Computed values

Formula & Symmetry & Theory & Remark & Result \\
\hline
trigonal Cs3As5O9 & P31m & r²SCAN+rVV10 & - & volume of the conventional unit cell 369.4 Å³; number of atoms in the cell 17 \\
hexagonal Ir3InB4 & P6_3/m & r²SCAN & - & volume of the conventional unit cell 177.6 Å³; number of atoms in the cell 16 \\
monoclinic Cs4IrS4 & C2/m & HSE06 & not the ground state & volume of the conventional unit cell (18 atoms) 658.6 Å³; volume per atom 36.59 Å³ \\
cubic CdZn7 & Fm-3m & PBEsol & - & volume of the conventional unit cell 486.6 Å³; number of formula units Z 4 \\
tetragonal KAu2Sb2 & P4/nmm & r²SCAN+rVV10 & - & volume of the conventional unit cell 256.3 Å³; number of formula units Z 2 \\
rhombohedral BaCu4As2 & R-3m & PET-OMat-S (machine-learned potential) & - & volume of the conventional unit cell (hexagonal axes) 381.7 Å³; number of atoms in the cell 21 \\
orthorhombic Ac4O3I4 & Pmm2 & rev-vdW-DF2 & - & volume of the conventional unit cell 329.0 Å³; number of atoms in the cell 11 \\
beta-Ga2O3 & C2/m & r²SCAN & - & volume of the conventional unit cell (20 atoms) 210.0 Å³; volume per atom 10.50 Å³ \\
rhombohedral Ti2CH & R-3m & PBE & - & volume of the conventional unit cell (hexagonal axes, Z = 3) 120.0 Å³; volume per atom 10.00 Å³ \\
tetragonal Ba5CaMg4 & P4/mmm & r²SCAN & - & volume of the conventional unit cell 445.5 Å³; number of formula units Z 1 \\
In3P2As & P3m1 & MACE-MPA-0 (machine-learned potential) & - & volume of the conventional unit cell (Z = 1) 165.8 Å³ \\
C14 Laves phase Mo2Ni3Si & - & r²SCAN & - & volume of the conventional unit cell (Z = 2) 144.4 Å³ \\